{"formula": "cubic Tb3Pd4In", "sg": "Im-3m, cubic", "xc": "r2SCAN meta-GGA", "formation energy [eV atom⁻¹]": -0.82}
{"formula": "trigonal CaGaSnH", "sg": "P3m1, trigonal", "xc": "r2SCAN+rVV10", "formation energy [eV atom⁻¹]": -0.48}
{"formula": "orthorhombic BeF2 (beryllium fluoride)", "sg": "Immm, orthorhombic", "xc": "r2SCAN meta-GGA", "formation energy [eV atom⁻¹]": -3.44, "measured": "BeF2 (quartz type, P3121): formation enthalpy = -1026.8 kJ/mol, or -3.5474 eV/atom (298 K)"}
{"formula": "rhombohedral Mg2ScTaO6", "sg": "R32, rhombohedral", "xc": "r2SCAN+rVV10", "formation energy [eV atom⁻¹]": -3.28}